DFT results

Q: What does HISS give for Rb2Pb3Te5 (space group C2/m, #12)?
A: The unit-cell volume (Z = 2) is 815.8 Å³ and the volume per atom is 40.79 Å³.

Q: What does r2SCAN+rVV10 give for MgHfN2 (space group I4_1/amd, #141)?
A: The cell volume V is 177.0 Å³ and the number of formula units Z is 4.

Task: estimate the GGA-PBEsol result for MgZnSeS (space group P1, #1).
Answer: cell volume V 175.4 Å³ and number of formula units Z 2

Task: estimate the rVV10 result for HgAlSCl (space group P3m1).
Answer: unit cell volume 105.4 Å³ and number of atoms in the cell 4

Q: What does HSE give for IrCu3 (space group P6_3/mmc, #194)?
A: The conventional cell volume is 100.0 Å³ and the number of atoms in the cell is 8.

Q: What does r²SCAN give for CaHgGeSb2 (space group P-6m2, #187)?
A: The volume of the unit cell (Z = 2) is 307.5 Å³ and the volume per atom is 30.75 Å³.

Q: What does r2SCAN+rVV10 give for C12H18N2O4 (space group P-1)?
A: The volume of the conventional unit cell (Z = 2) is 587.5 Å³.

Task: estimate the HSEsol result for NdB4 (neodymium tetraboride) (space group P4/mbm, #127).
Answer: unit cell volume (20 atoms) 210.8 Å³

Q: What does vdW-DF-cx give for wurtz-stannite Li2CdGeS4?
A: The unit cell volume is 338.9 Å³ and the number of atoms in the cell is 16.

Task: estimate the PET-OMAD-S (machine-learned potential) result for RbW2O6 (space group Fd-3m, #227).
Answer: volume of the unit cell 1102 Å³ and number of atoms in the cell 72

Task: estimate the MACE-MPA-0 (machine-learned potential) result for Zr4Pd5In (space group P4/mmm, #123).
Answer: unit-cell volume (Z = 1) 189.2 Å³

Task: estimate the r²SCAN result for Ba2MgAu6Si (space group R-3m, #166).
Answer: unit cell volume (hexagonal axes, Z = 3) 733.8 Å³